Simulation summary

InCr4Se8 (F-43m) by r²SCAN => occupied Se 4p band centre relative to EF -2.70 eV
K8Sr4Hg4BiSb3As4 (Pm) by HSE06 with spin-orbit coupling => CBM spin splitting (HSE06) 47 meV, HSE06 k-linear spin-splitting coefficient at the CBM 1.99 eV Å, Rashba character of the spin texture around the conduction band minimum in HSE06 76 %, uniaxial spin fraction at the CB edge (HSE06) 93 %, overall single-axis fraction of the CBM spin texture (HSE06) 92 %, HSE06 VBM valley splitting 0.000 meV
PO2 (Im-3) by r2SCAN+D3(BJ) => orientationally averaged effective hole mass (harmonic average) 2.971 m₀, median optical transition energy 8.455 eV
Zr3Co8In (P3m1) by r²SCAN => net magnetic moment μ 0.87 μB per atom
La6ZnSi2 (Immm) by r²SCAN => elastic modulus c11 68.1 GPa, elastic modulus c12 22.6 GPa, elastic modulus c13 24.2 GPa, elastic modulus c23 23.6 GPa, elastic modulus c33 68.9 GPa
Sr3Si2P4 (C2/c) by r2SCAN+rVV10 => Sr RMS displacement per axis at 0 K 0.044 Å, Si RMS displacement per axis at 0 K 0.049 Å, P RMS displacement per axis at 0 K 0.051 Å
La3MnGaS7 (P63) by r²SCAN => energy above the convex hull 0.0 meV per atom, E_coh 5.18 eV/atom, mass density 4.59 g/cm³
amorphous O66.67Hf33.33, In(Hf), mean over sites, Fermi level at the valence band's top, against tetragonal In and hcp Hf by r²SCAN (remark: the same calculation in HSE06 failed its lab check; a learned potential made the glass) => defect formation energy (q = 0) 7.76 eV, defect formation energy (q = -1) 7.97 eV, defect formation energy (q = -2) 11.97 eV, defect formation energy (q = -3) 15.17 eV
C20H28CoN4O12 (P-1) by r2SCAN+rVV10 => number of 2p electrons per nitrogen atom in filled states 3.8, N 2p-band center vs. VBM (occupied states) -5.87 eV, number of 1s electrons per hydrogen atom in filled states 0.5, H 1s-band center vs. VBM (occupied states) -7.49 eV, number of 3d electrons per cobalt atom in filled states 7.2, Co 3d-band center vs. VBM (occupied states) -1.73 eV
beta-SrGeP2O8, +0.5% strain applied along the [010] axis by r²SCAN => wavenumber of the lowest-lying optical phonon at the Brillouin zone centre (negative if imaginary) 57.17 1/cm, average ε∞ 2.807, polarization-averaged long-wavelength refractive index 1.675
Ni3PdZn4 (P4/mmm) by r²SCAN => computed energy band gap 0.00 eV
Y6GaSi2 (Immm) by r²SCAN => Y 4d PDOS at EF (states/eV/Y atom) 0.80, Ga 4s PDOS at EF (states/eV/Ga atom) 0.019, Ga 4p PDOS at EF (states/eV/Ga atom) 0.15, Si 3p PDOS at EF (states/eV/Si atom) 0.14
nickel(III) fluoride (C2/m) by r2SCAN+U+rVV10 => Bader volume averaged over Ni sites 7.2 Å3, Bader volume averaged over F sites 13.0 Å3
Ca2RuN3 (Cmce) by r²SCAN => number of 4d electrons per ruthenium atom in filled states 6.1, occupied Ru 4d band centre relative to EF -5.04 eV, number of 2p electrons per nitrogen atom in filled states 4.3, occupied N 2p band centre relative to EF -4.09 eV
amorphous Sn15Si46Te39 (at.%) by r²SCAN (remark: a learned potential made the glass) => total dielectric constant (electronic + ionic) 19.763
Hf0.629Zr0.371S2 (P-3m1), random alloy by HSE06 => computed SOC-corrected band gap 1.76 eV, computed min. direct Eg (sampled k-points) 2.65 eV, computed bandgap bowing coefficient b 0.11 eV